DFT results

monoclinic aluminum niobate, [100]–[010] shear strain: +4.5%
functional: HSE06
remark: doubtful
CBM effective mass: 1.30 m_e

BaAlBO3F2 (P63/m), pressurized to 12 GPa
functional: HSE06
CBM effective mass: 0.90 m_e

AgCuF3 (C2/c)
functional: r2SCAN
CBM effective mass: 5.00 m_e

CaMgSe2 (R3m)
functional: vdW-DF-C09
CBM effective mass: 0.84 m_e

SnSSe (I212121)
functional: PBEsol
CBM effective mass: 0.22 m_e

Y2MgCoO6 (P21/c)
functional: r2SCAN+U
CBM effective mass: 5.00 m_e

CaFe5O7 (Cmcm)
functional: r2SCAN+U
CBM effective mass: 29.00 m_e

Na4Ag2SbP (Amm2)
functional: r2SCAN
CBM effective mass: 0.32 m_e

MgCd3Zn3Te7 (R3m)
functional: PBEsol
CBM effective mass: 0.08 m_e

NaBeAs (P-6m2)
functional: r2SCAN
remark: doubtful
CBM effective mass: 0.39 m_e

AlTiW2O8 (P-1)
functional: r2SCAN+U
CBM effective mass: 3.70 m_e

Na3CuSnSe4 (P21/c)
functional: r2SCAN+rVV10
CBM effective mass: 0.27 m_e